First-principles data

## Y3NiHfN5 (Cm)
DFT-r2SCAN results
total spin moment: 0.00 μB/formula unit

## NiTc2O8 (P-3m1)
r2SCAN+U+rVV10 results
magnetic moment: 2.00 μB/formula unit

## monoclinic La5YGe4 (Cc)
DFT-r2SCAN results
remark: the magnetic order is undecided
total magnetic moment: 0.02 μB per formula unit

## rhombohedral CsRb3Gd4S8 (R-3m)
DFT-PBEsol results
remark: another spin order may be lower
magnetic moment: 28.0 μB/formula unit

## orthorhombic UN2 (Pnma)
DFT-r2SCAN results
magnetic moment per formula unit: 0.00 μB

## monoclinic LiMnMo2O8 (C2/c)
PBE+U results
remark: another spin order may be lower
net moment: 4.00 μB/formula unit

## triclinic Sr8CaHg7S16 (P-1)
HSEsol results
total spin moment per formula unit: 0.00 μB

## trigonal Bi2Ge2Se5 (P-3m1)
r2SCAN+rVV10 results
total magnetic moment: 0.00 μB per formula unit

## BaSc2Te4 (Pnma)
DFT-r2SCAN results
total spin moment: 0.00 μB/formula unit

## full-Heusler Rh2HfIn
DFT-r2SCAN results
remark: the magnetic order is undecided
total magnetic moment: 0.46 μB/formula unit

## cubic HfIr3H (Pm-3m)
DFT-r2SCAN results
net magnetic moment: 0.00 μB/formula unit

## tetragonal GaSbO4 (P-42_1m)
DFT-HSE06 results
magnetic moment: 0.00 μB/formula unit